Computed values

NbAl2BaO6 (space group R32) was studied in PBEsol, where its unit cell volume (hexagonal axes, 30 atoms) equals 324.5 Å³.
TiSc4N5 (space group I4/mmm) was studied in r2SCAN, where its unit cell volume (20 atoms) equals 218.8 Å³.
RuZr2Si2 (space group P4/mbm) was studied in PET-OMat-S (machine-learned potential), where its volume of the conventional unit cell (Z = 2) equals 168.0 Å³ and its volume per atom equals 16.80 Å³.
BaNH (barium imide) (space group Pnma) was studied in r2SCAN, where its volume of the conventional unit cell (12 atoms) equals 212.9 Å³.
Ba4CuAu3As4 (space group Imm2) was studied in PBEsol, where its unit cell volume (24 atoms) equals 631.3 Å³.
Within r2SCAN, Fe10ZrSi2 (space group Immm) is found to have a unit cell volume of 323.7 Å³ and a number of atoms in the cell of 26.
Within HSEsol, La3TlO6 (space group R-3) is found to have a unit cell volume (hexagonal axes, 60 atoms) of 1015 Å³ and a volume per atom of 16.91 Å³.
Within PBEsol, AlY3F12 (space group Im-3m) is found to have a volume of the conventional unit cell (Z = 2) of 583.3 Å³.